Within r2SCAN+rVV10, orthorhombic InMgSe₃Y [Cmcm, No. 63] (remark: has imaginary modes; without LO-TO splitting) is found to have a highest zone-center phonon frequency of 353 cm-1.

Ba(N3)2 [P21/m] was studied in DFT (r2SCAN) (remark: without LO-TO splitting), where its highest zone-center phonon frequency equals 2198 cm-1.